{"formula": "fluorite-type O2Si", "xc": "vdW-DF", "cell volume (Z = 4) [Å³]": 100.4}
{"formula": "Cl6Cs2Th", "sg": "P-3m1", "xc": "r²SCAN0", "unit cell volume [Å³]": 307.8, "number of formula units Z": 1}
{"formula": "zinc-blende NSc", "xc": "PBE", "unit cell volume (Z = 4) [Å³]": 117.3, "volume per atom [Å³]": 14.66}
{"formula": "O6Pb2TiZr", "sg": "I4mm", "xc": "r²SCAN", "unit-cell volume (20 atoms) [Å³]": 269.9}
{"formula": "O14PbRe2TeZn2", "sg": "P-31c", "xc": "r²SCAN+rVV10", "unit-cell volume [Å³]": 554.8, "number of atoms in the cell": 40}
{"formula": "Ag2Cs2Se4Zr", "sg": "P1", "xc": "HSE06", "cell volume [Å³]": 628.2, "number of atoms in the cell": 18, "volume per atom [Å³]": 34.90}
{"formula": "SiSn", "sg": "Pmma", "xc": "GFN1-xTB (tight binding)", "cell volume [Å³]": 217.7, "number of formula units Z": 4, "volume per atom [Å³]": 27.22}
{"formula": "NaGaSe2S", "sg": "Cm", "xc": "r²SCAN", "unit cell volume (10 atoms) [Å³]": 237.0, "volume per atom [Å³]": 23.70}
{"formula": "TeOI2", "sg": "Pmmn", "xc": "rev-vdW-DF2", "unit-cell volume [Å³]": 260.4, "number of atoms in the cell": 8}
{"formula": "SnGe2", "sg": "Imm2", "xc": "PET-OMat-S (machine-learned potential)", "cell volume [Å³]": 335.0, "number of atoms in the cell": 12}
{"formula": "SrRuSn3", "sg": "I4mm", "xc": "r²SCAN", "unit-cell volume [Å³]": 258.9, "number of formula units Z": 2}
{"formula": "Hf2O6Zr", "sg": "P-3m1", "xc": "SevenNet-0 (machine-learned potential)", "unit cell volume [Å³]": 99.45, "number of atoms in the cell": 9, "volume per atom [Å³]": 11.05}
{"formula": "AsCsRb2", "sg": "Fm-3m", "xc": "MS2", "unit-cell volume (Z = 4) [Å³]": 630.0, "volume per atom [Å³]": 39.37}
{"formula": "BCoO5Ru", "sg": "P4/nmm", "xc": "r²SCAN+U", "volume of the unit cell [Å³]": 188.6, "number of formula units Z": 2}
{"formula": "AsKZn", "sg": "P-6m2", "xc": "HSE06", "cell volume [Å³]": 80.88, "number of atoms in the cell": 3}
{"formula": "NbVO5", "sg": "P4/nmm", "xc": "PBEsol", "unit-cell volume [Å³]": 185.8, "number of formula units Z": 2}